## monoclinic CrZrCN (space group Cm)
MACE-MPA-0 (machine-learned potential) results
volume of the conventional unit cell: 82.52 Å³
number of atoms in the cell: 8
volume per atom: 10.31 Å³

## tetragonal CoPt (space group P4/nmm)
MACE-MPA-0 (machine-learned potential) results
volume of the conventional unit cell: 54.20 Å³
number of formula units Z: 2

## Sr3CaSi8 (space group R32)
r2SCAN results
volume of the conventional unit cell (hexagonal axes): 822.6 Å³
number of formula units Z: 3

## monoclinic Sr₃Au₂Ga₄ (space group C2/m)
r2SCAN results
volume of the conventional unit cell: 451.1 Å³
number of formula units Z: 2
volume per atom: 25.06 Å³

## cubic VIrSi (space group F4̄3m)
PET-OMat-S (machine-learned potential) results
volume of the conventional unit cell: 190.1 Å³
number of atoms in the cell: 12

## tetragonal Zr₂HgSn (space group P4/mmm)
r2SCAN results
volume of the conventional unit cell: 86.59 Å³
number of formula units Z: 1

## EuB2OF6 (space group P1)
r²SCAN+rVV10 results
volume of the conventional unit cell: 216.4 Å³
number of atoms in the cell: 20
volume per atom: 10.82 Å³

## monoclinic NiH₂P₂O₆·6H₂O (space group P2₁/c)
r²SCAN+U+rVV10 results
volume of the conventional unit cell (58 atoms): 503.4 Å³

## hexagonal La₁₆Al₁₃ (space group P6̄2m)
r2SCAN results
volume of the conventional unit cell: 820.4 Å³
number of atoms in the cell: 29
volume per atom: 28.29 Å³

## tetragonal TiZn₂Ga (space group P4/mmm)
vdW-DF2 results
volume of the conventional unit cell: 65.76 Å³
number of atoms in the cell: 4

## tetragonal BaLaIn (space group P4/nmm)
r2SCAN results
volume of the conventional unit cell: 245.9 Å³
number of atoms in the cell: 6

## tetragonal Ca₅Bi₃O (space group I4/mcm)
r2SCAN results
volume of the conventional unit cell: 1028 Å³
number of formula units Z: 4